DFT results

When p-type carriers in Ba₄OCl₆ [P6₃mc] is calculated with r²SCAN+SOC (remark: The holes are so heavy that they may hop rather than move in bands, which the calculation assumes), the S (300 K, doping 1e+18 cm⁻³) is 751 μV K⁻¹, the S (300 K, doping 1e+19 cm⁻³) is 552 μV K⁻¹, the S (300 K, doping 1e+20 cm⁻³) is 354 μV K⁻¹ and the S (300 K, doping 1e+21 cm⁻³) is 161 μV K⁻¹.

When Ca3Ni7Cu2 [R-3m] is calculated with r²SCAN, the average Bader volume per Ca atom is 12.4 Å³, the average Bader volume per Ni atom is 15.4 Å³ and the average Bader volume per Cu atom is 13.7 Å³.